1. MoPt3 (Pm-3m, No. 221): LAK cell volume per atom 16.1 A^3/atom
2. Tl(acac) (C5H7O2Tl) (Iba2, No. 45): r²SCAN+rVV10 V_zz at the Tl nucleus -19.9 ×10²¹ V/m², η of the EFG at Tl 0.37
3. beryllium aluminium oxide (BeAl2O4) (Pnma, No. 62), at 300 K: r²SCAN third-order anharmonic force in classically sampled thermal configurations as a percent of the harmonic force 11, percent of heat-carrying phonon scattering due to four-phonon processes 3, percent of lattice heat conduction due to interband phonon tunneling 3
4. Ba3HfSe5 (P63/mcm, No. 193): r²SCAN ρ 6.20 g/cm³, energy relative to competing phases 143 meV/atom, cohesion energy 4.79 eV/atom, DOS at the Fermi level 0.25 per eV per atom
5. InSiTe3 (C2/m, No. 12), freestanding sheet, 2 layers: TM surface ionization energy 5.27 eV
6. C6H12N3OP (R3m, No. 160): rVV10 calculated minimum direct band gap 3.967 eV
7. CsRbHgGeSe4 (I-4, No. 82): GGA-PBEsol (remark: doubtful) average electronic part of the relative permittivity 6.490, mean long-wavelength refractive index 2.548
8. Mg4ZnS2Te3 (Imm2, No. 44): r²SCAN static dielectric constant ε_0 7.8
9. In5Ga2Sn2 (C2/m, No. 12): r²SCAN C11 46.8 GPa, C12 30.1 GPa, C13 29.2 GPa, C22 50.7 GPa, C23 40.9 GPa, C33 66.3 GPa
10. cubic NiAl(110)/cubic In2O3(110): r²SCAN+rVV10 shortest interatomic distance across the interface 1.76 Å, dipole potential step across the interface 0.892 eV
11. NaZn2(HPO4)(PO4) (P-1, No. 2): r²SCAN highest polar longitudinal optical phonon frequency 3192 cm-1
12. CsTl2SbCl6 (R3, No. 146): r²SCAN+rVV10 hull distance 81 meV/atom, cohesion energy 2.97 eV/atom, ρ 4.30 g/cm³, formation enthalpy with spin-orbit coupling -1.318 eV/atom
13. NpI4 (C2/c): r²SCAN+rVV10 hole effective mass along [010] 1.6 m0, effective hole mass 2° away from the [101] direction 1.6 m0, m_h* (30° from c) 20 m0
14. YMg5Au2 (Immm, No. 71): r²SCAN average net Bader charge per Y atom 1.70 e, average net Bader charge per Mg atom 1.14 e, average net Bader charge per Au atom -3.67 e
15. Sr2AuGa3 (P-6m2, No. 187): r²SCAN total spin magnetic moment with spin-orbit coupling 0.48 μB per formula unit
16. Mn2CoGa (P4/mmm): PBEsol+DMFT maximum PM-phase persistent d-shell moment 2.870 Bohr magnetons, largest instantaneous d-shell magnetic moment 3.199 Bohr magnetons
17. CsUBr6 (R-3m): r²SCAN+U hull distance 0.0 meV/atom, ρ 4.46 g/cm³
18. TiFe4Si3 (P4/mmm, No. 123): r²SCAN mean on-site interatomic force constant (IFC) for Ti 294 N/m, mean on-site interatomic force constant (IFC) for Fe 275 N/m, mean on-site interatomic force constant (IFC) for Si 206 N/m
19. gadolinium ferrite perovskite: r²SCAN+U bulk modulus B_0 191 GPa [experiment: bulk modulus 182 GPa (GdFeO3-type perovskite, isothermal, from high-pressure compression)]
20. GdZr6TaO16 (P1, No. 1): HSE calculated band gap 5.00 eV
21. Y6Ag2In (Immm, No. 71): r²SCAN with the coupling to phonons γ (r2SCAN) 28.15 mJ/(mol K²)
22. SmIrIn (P-62m, No. 189): r²SCAN average interband ε₂ between 800 and 2500 nm 43
23. Rh6Ga5Si (Immm, No. 71): r²SCAN Re ε_r at 633 nm wavelength 3.8, imaginary dielectric function ε_2(633 nm) 14
24. C2H7Cl2MnNO2 (C2/c, No. 15): r²SCAN+U+rVV10 average net Bader charge per N atom -1.19 e, average net Bader charge per H atom 0.31 e, average net Bader charge per Mn atom 1.51 e, average net Bader charge per C atom 0.82 e, average net Bader charge per O atom -1.31 e, average net Bader charge per Cl atom -0.76 e
25. Ga2TeSeS (Cc, No. 9), at 600 K: r²SCAN+rVV10 median MFP of heat-carrying phonons 32 nm, median velocity of the phonons responsible for heat conduction 1.8 km s⁻¹, median phonon lifetime (heat-carrying modes) 16 ps
26. (110)-oriented Sr3Ga2P4 surface (C2/c, No. 15), terminated by GaP over Sr, from the bulk band edges: r²SCAN surface electron affinity 2.31 eV
27. cubic PtP2(100) covered by tetragonal NbAs(001): r²SCAN+rVV10 with HSE06 band edges (remark: this method failed a lab check: a barrier's change between two metals on one substrate) Schottky barrier Φ_n 1.09 eV, Schottky barrier Φ_p 0.67 eV
28. Cu2HgTiS4 (I-42m): GGA-PBEsol frequency of the lowest Γ-point optical mode (negative values denote imaginary frequencies) 42.50 cm-1
29. FeB-type titanium monosilicide: r²SCAN+D3 E_f -0.84 eV/atom [experiment: formation enthalpy -164.6 kJ/mol, or -0.853 eV/atom (298 K)]
30. ScAsO3 (C2/c, No. 15): r²SCAN average net Bader charge per Sc atom 2.15 e, average net Bader charge per As atom 1.76 e, average net Bader charge per O atom -1.30 e
31. SrBi3O4I3 (I4mm, No. 107): r²SCAN+rVV10 hull distance 49 meV/atom, cohesion energy 3.79 eV/atom, ρ 7.47 g/cm³, formation enthalpy with spin-orbit coupling -1.367 eV/atom
32. EuGd2Te4 (P2/m): HSE calculated direct band gap 0.70 eV